Task: estimate the r²SCAN result for tetragonal ThCaN2 (I41/amd).
Answer: unit cell volume (16 atoms) 267.8 Å³ and volume per atom 16.74 Å³

Task: estimate the r2SCAN+rVV10 result for Cu2Te (P21/c).
Answer: unit cell volume (Z = 4) 226.1 Å³ and volume per atom 18.84 Å³

Q: What does r²SCAN give for Ba2SrMg2Bi4 (C2/m)?
A: The volume of the conventional unit cell (Z = 2) is 650.5 Å³.

Task: estimate the r²SCAN result for trigonal Am2O2Se (P-3m1).
Answer: cell volume V (Z = 1) 93.95 Å³

Q: What does PBEsol+D3(BJ) give for Br (I4/mmm)?
A: The unit cell volume (2 atoms) is 52.87 Å³.

Task: estimate the PBEsol result for orthorhombic Zr2GaAuO6 (Pmm2).
Answer: volume of the unit cell (10 atoms) 136.0 Å³

Q: What does PBE+U give for orthorhombic CrLiRbO3 (Cmcm)?
A: The conventional cell volume is 319.2 Å³ and the number of atoms in the cell is 24.

Q: What does BEEF-vdW give for delafossite AgAlO2 (R-3m)?
A: The unit cell volume (hexagonal axes, 12 atoms) is 138.4 Å³ and the volume per atom is 11.53 Å³.

Q: What does r²SCAN give for CuO (P42/mmc)?
A: The volume of the unit cell (4 atoms) is 43.04 Å³.

Task: estimate the HSE06 result for Li4Sr3Ge2N6 (C2/m).
Answer: unit-cell volume 391.5 Å³, number of atoms in the cell 30 and volume per atom 13.05 Å³

Q: What does Stillinger-Weber (force field) give for tetragonal Hg4CdSe2Te3 (I-4m2)?
A: The unit cell volume is 629.2 Å³ and the number of formula units Z is 2.

Q: What does r2SCAN+D3(BJ) give for Sn2PtSe5S (Cm)?
A: The unit cell volume (18 atoms) is 436.0 Å³.